Simulation summary

With r2SCAN+rVV10, we obtain for a-SiC1.632 (2.324 g/cc) (remark: a learned potential made the glass) a Young's modulus (Y) of 187.683 GPa, an average bond length of 1.830 Å, a ΔE_form of 0.461 eV atom⁻¹ and a pressure of -5.817 GPa. With HSE06 hybrid DFT, we obtain for C2Hf4InSb (P-6m2) (at 5 GPa) a calculated band gap of 0.00 eV. With r2SCAN+U, we obtain for the barium hafnium molybdenum oxide Ba2HfMoO6 (I4/mmm) a square root of the c-axis mean-square displacement (MSD) of Ba at 298 K of 0.076 Å, a Ba RMS displacement ⊥ c at 298 K of 0.078 Å, a square root of the c-axis mean-square displacement (MSD) of Hf at 298 K of 0.053 Å, a Hf RMS displacement ⊥ c at 298 K of 0.053 Å, a square root of the c-axis mean-square displacement (MSD) of Mo at 298 K of 0.049 Å and a Mo RMS displacement ⊥ c at 298 K of 0.051 Å. With HSE06 hybrid DFT, we obtain for the scandium indium selenide ScInSe3 (P21/m) an electron band mass of 0.24 m₀. Calculations on the point defect Zr_i in BaZrO3 (barium zirconate) (I4/mcm) with r2SCAN with HSE06 band edges (remark: further charges may be stable) yield a (4+/3+) level relative to the valence band maximum of 3.55 eV. Calculations on the nickel aluminum sulfide NiAlS2 (I212121) with r2SCAN meta-GGA (remark: may be too low, without LO-TO splitting) yield a phonon cutoff frequency of 470 cm^-1. Calculations on the cesium rubidium rhodium antimonide CsRb3Rh2Sb4 (Amm2) with PBEsol+DMFT yield a calculated band gap of 0.00 eV. With r2SCAN+U, we obtain for CaCrLaO6Ta (Pc) a magnitude of the spin contribution to the chromium magnetic moment in the presence of SOC of 3.05 μB. Calculations on BH4NO8P2Zn (P-1) with r2SCAN meta-GGA yield a square root of the per-axis mean-square displacement (MSD) of N at 298 K of 0.149 Å, a square root of the per-axis mean-square displacement (MSD) of H at 298 K of 0.213 Å, a square root of the per-axis mean-square displacement (MSD) of Zn at 298 K of 0.101 Å, a square root of the per-axis mean-square displacement (MSD) of B at 298 K of 0.089 Å, a square root of the per-axis mean-square displacement (MSD) of P at 298 K of 0.087 Å and a square root of the per-axis mean-square displacement (MSD) of O at 298 K of 0.111 Å. With r2SCAN meta-GGA, we obtain for the cesium potassium calcium bromide CsK2CaBr5 (Immm) a r2SCAN-calculated gap in the absence of spin-orbit effects of 4.72 eV. With r2SCAN meta-GGA, we obtain for intermetallic NbWCrMn (F-43m) an imaginary dielectric function ε_2 (interband only) at 0.5 eV of 81, an imaginary dielectric function ε_2 (interband only) at 0.75 eV of 38, an imaginary dielectric function ε_2 (interband only) at 1 eV of 34, an imaginary dielectric function ε_2 (interband only) at 1.25 eV of 49, an imaginary dielectric function ε_2 (interband only) at 1.5 eV of 64 and an imaginary dielectric function ε_2 (interband only) at 2 eV of 41. With r2SCAN with HSE06 band edges, we obtain for the point defect Li_i in titanium dioxide(B) (remark: further charges may be stable) a number of unpaired electrons (q = +1) of 0.00 and a number of unpaired electrons (q = 0) of 1. Calculations on the lithium barium ruthenium oxide LiBa3Ru2O9 (Cmcm) with r2SCAN meta-GGA yield a C11 of 167 GPa, a C12 of 66.2 GPa, a C13 of 49.8 GPa, a C22 of 156 GPa, a C23 of 46.2 GPa and a C33 of 180 GPa. With r2SCAN meta-GGA, we obtain for the actinium aluminum neptunium oxide AcAlNpO6 (P312) an energy above the hull (EAH) of 1 meV atom⁻¹, a cohesive energy of 6.49 eV atom⁻¹, a theoretical density of 7.46 g/cc and a formation energy E_f calculated with spin–orbit coupling (SOC) of -3.351 eV atom⁻¹. With HSE06 hybrid DFT, we obtain for the rubidium potassium mercury antimonide Rb2K2HgSb2 (R-3m) a calculated minimum direct band gap of 1.57 eV, a calculated band-gap energy (incl. SOC) of 1.40 eV and a calculated direct band gap with SOC of 1.40 eV. Calculations on AsGa4NP2 (Pm) with DFT (PBEsol) yield a lowest zone-center optical phonon frequency (negative if imaginary) of 62.83 cm^-1.